Computed values

r²SCAN predicts that Y2Ir3ZnSi4 (P-4m2) has an unscreened Drude plasma energy of 4.31 eV, a lowest principal unscreened plasma frequency of 2.73 eV, a lowest plasmon frequency of 18.59 eV, a plasmonic figure of merit −ε′/ε″ at 633 nm of 0.45, a percentage of solar radiation absorbed by an opaque slab of 40 % and a daylight transmission at 10 nm thickness of 36 %.
r²SCAN predicts that SrMg7Al5 (Imm2) has an unscreened Drude plasma energy of 5.06 eV, a lowest principal unscreened plasma frequency of 4.26 eV, a lowest plasmon frequency of 12.26 eV, a plasmonic figure of merit −ε′/ε″ at 633 nm of 1.1, a percentage of solar radiation absorbed by an opaque slab of 20 % and a daylight transmission at 10 nm thickness of 17 %.
r²SCAN predicts that ordered Sr₀.₅Ca₀.₅Ga₀.₅Al₀.₅ (Amm2, no. 38) has an unscreened Drude plasma energy of 3.24 eV, a lowest principal unscreened plasma frequency of 2.62 eV, a lowest plasmon frequency of 10.77 eV, a plasmonic figure of merit −ε′/ε″ at 633 nm of 0.09, a percentage of solar radiation absorbed by an opaque slab of 50 % and a daylight transmission at 10 nm thickness of 38 %.
r²SCAN gives BaCu₂Ga (R3̄m, no. 166) an unscreened Drude plasma energy of 5.21 eV, a lowest principal unscreened plasma frequency of 2.27 eV, a lowest plasmon frequency of 3.01 eV, an above-plasmon transparency window width of 0.00 eV, a plasmonic figure of merit −ε′/ε″ at 633 nm of 0.58 and a percentage of solar radiation absorbed by an opaque slab of 40 %.
r²SCAN gives Pd₂PtAl₃ (P4/mmm, no. 123) an unscreened Drude plasma energy of 7.55 eV, a lowest principal unscreened plasma frequency of 6.91 eV, a lowest plasmon frequency of 19.08 eV, a plasmonic figure of merit −ε′/ε″ at 633 nm of 2.9, a percentage of solar radiation absorbed by an opaque slab of 27 % and a daylight transmission at 10 nm thickness of 67 %.
r²SCAN predicts that Y₄Cu₃Au (Pmm2, no. 25) has an unscreened Drude plasma energy of 3.52 eV, a lowest principal unscreened plasma frequency of 2.88 eV, a lowest plasmon frequency of 12.33 eV, a plasmonic figure of merit −ε′/ε″ at 633 nm of 0.82, a percentage of solar radiation absorbed by an opaque slab of 38 % and a daylight transmission at 10 nm thickness of 41 %.
r²SCAN+rVV10 predicts that TbTe₃ (Cmcm, no. 63) has an unscreened Drude plasma energy of 5.94 eV, a lowest principal unscreened plasma frequency of 0.63 eV, a lowest plasmon frequency of 16.66 eV, a plasmonic figure of merit −ε′/ε″ at 633 nm of 1.1 and a percentage of solar radiation absorbed by an opaque slab of 42 %.
r²SCAN gives Ba₂Pt₄AgZn₃ (P4̄m2, no. 115) an unscreened Drude plasma energy of 3.60 eV, a lowest principal unscreened plasma frequency of 2.76 eV, a lowest plasmon frequency of 20.28 eV, a plasmonic figure of merit −ε′/ε″ at 633 nm of 0.07, a percentage of solar radiation absorbed by an opaque slab of 43 % and a daylight transmission at 10 nm thickness of 32 %.